Computed values

SrCaTeSe (space group R3m), vacancy on the Ca sublattice; r2SCAN+rVV10 with HSE06 band edges; trap level E_t − E_v (−1/−2) 0.81 eV; trap depth E_c − E_t (−1/−2) 1.61 eV
Na2HgSnTe4 (space group C2); r2SCAN+rVV10; electric field gradient V_zz at Sn 4.35 ×10²¹ V/m²; EFG asymmetry (Sn) 0.05
CaAl2O4 (space group P21/m), -1.2% uniaxial strain along [100]; DFT (r2SCAN); lowest Γ-point phonon frequency excluding acoustic modes (imaginary reported as negative) 161.4 1/cm; direction-averaged optical dielectric constant 3.078; zero-frequency electronic refractive index (directional average) 1.754; vs observed: unstrained CaAl2O4 (P21/c): refractive index = 1.643 (at 589 nm)
HfZrMnIr (space group F-43m), neutral vacancy on the Mn sublattice, Mn-rich; DFT (r2SCAN); formation enthalpy 0.0 eV